HSE06 predicts that LaTaO4 (Cmc21) has a computed energy band gap of 5.06 eV.